First-principles data

compound  symmetry  system  theory  remark  result
Be2GeSiP4  I-4  electrons  r²SCAN with spin–orbit coupling  The undoped crystal's own electrons and holes change the coefficient by 10 μV/K or more up to 10¹⁸ per cm³ at 900 K, and the second set's often at heavier doping and lower temperature too. Those values hang on the gap, and on giving electrons and holes the same relaxation time. r2SCAN usually makes a gap too narrow. HSE06 gives these bands a gap of 1.55 eV  highest power factor over relaxation time (with a coefficient of at least 100 microvolt per K, 300 K) 2.3 ×10¹⁰ W/(m K² s); highest power factor over relaxation time (with a coefficient of at least 100 microvolt per K, 600 K) 7.3 ×10¹⁰ W/(m K² s)
monoclinic SrTeS2  No. 15  hole transport  r²SCAN with spin–orbit coupling  The undoped crystal's own electrons and holes change the coefficient by 10 μV/K or more up to 10¹⁹ per cm³ at 900 K, and the second set's often at heavier doping and lower temperature too. Those values, of which some even have their sign reversed, hang on the gap, and on giving electrons and holes the same relaxation time. r2SCAN usually makes a gap too narrow. HSE06 gives these bands a gap of 1.45 eV  highest power factor over relaxation time (300 K) 28 ×10¹⁰ W/(m K² s); highest power factor over relaxation time (600 K) 36 ×10¹⁰ W/(m K² s); highest power factor over relaxation time (900 K) 38 ×10¹⁰ W/(m K² s)
rhombohedral ZnIn4P4S  No. 160  electron carriers  r²SCAN with spin–orbit coupling  -  highest power factor over relaxation time (with a coefficient of at least 100 microvolt per K, 900 K) 6.2 ×10¹⁰ W/(m K² s)
triclinic BiZn2VO6  No. 2  electron carriers  HSE06 with spin–orbit coupling  -  highest power factor over relaxation time (300 K) 12 ×10¹⁰ W/(m K² s); highest power factor over relaxation time (600 K) 17 ×10¹⁰ W/(m K² s); highest power factor over relaxation time (900 K) 19 ×10¹⁰ W/(m K² s)
monoclinic BaCuGaF6  No. 5  electron carriers  HSE06 with spin–orbit coupling  -  highest power factor over relaxation time (300 K) 3.3 ×10¹⁰ W/(m K² s); highest power factor over relaxation time (600 K) 9.1 ×10¹⁰ W/(m K² s); highest power factor over relaxation time (900 K) 16 ×10¹⁰ W/(m K² s)
InS  Pnnm  electrons  HSE06 with spin–orbit coupling  -  highest power factor over relaxation time (900 K) 45 ×10¹⁰ W/(m K² s)
tetragonal AgAlSnSe4  No. 82  electron carriers  r²SCAN with spin–orbit coupling  -  highest power factor over relaxation time (with a coefficient of at least 100 microvolt per K, 300 K) 1.9 ×10¹⁰ W/(m K² s); highest power factor over relaxation time (with a coefficient of at least 100 microvolt per K, 600 K) 7.9 ×10¹⁰ W/(m K² s)
tetragonal Ba2CaIn2O6  No. 139  hole transport  HSE06 with spin–orbit coupling  -  highest power factor over relaxation time (300 K) 6.7 ×10¹⁰ W/(m K² s); highest power factor over relaxation time (600 K) 18 ×10¹⁰ W/(m K² s); highest power factor over relaxation time (900 K) 31 ×10¹⁰ W/(m K² s)
ScHCl  R-3m  holes  r²SCAN with spin–orbit coupling  The undoped crystal's own electrons and holes change the coefficient by 10 μV/K or more up to 10²⁰ per cm³ at 300 K, up to 10²¹ at 600 K and up to 10²¹ at 900 K, and the second set's often at heavier doping and lower temperature too. Those values, of which some even have their sign reversed, hang on the overlap, and on giving electrons and holes the same relaxation time. r2SCAN can close a real gap. HSE06 gives these bands no gap  highest power factor over relaxation time (300 K) 0.24 ×10¹⁰ W/(m K² s); highest power factor over relaxation time (600 K) 0.11 ×10¹⁰ W/(m K² s); highest power factor over relaxation time (900 K) 0.0096 ×10¹⁰ W/(m K² s)
CaY2Te4  P2/m  holes  r²SCAN with spin–orbit coupling  The undoped crystal's own electrons and holes change the coefficient by 10 μV/K or more up to 10¹⁹ per cm³ at 900 K, and the second set's often at heavier doping and lower temperature too. Those values hang on the gap, and on giving electrons and holes the same relaxation time. r2SCAN usually makes a gap too narrow. HSE06 gives these bands a gap of 0.90 eV  highest power factor over relaxation time (with a coefficient of at least 100 microvolt per K, 300 K) 3.8 ×10¹⁰ W/(m K² s)
rhombohedral LaLuO3 (lanthanum lutetium oxide)  No. 167  hole transport  r²SCAN with spin–orbit coupling  -  highest power factor over relaxation time (300 K) 16 ×10¹⁰ W/(m K² s); highest power factor over relaxation time (600 K) 29 ×10¹⁰ W/(m K² s); highest power factor over relaxation time (900 K) 34 ×10¹⁰ W/(m K² s)
BaAl4Sb2O12  I4/m  holes  r²SCAN with spin–orbit coupling  -  highest power factor over relaxation time (300 K) 5.5 ×10¹⁰ W/(m K² s); highest power factor over relaxation time (600 K) 8.9 ×10¹⁰ W/(m K² s); highest power factor over relaxation time (900 K) 10 ×10¹⁰ W/(m K² s)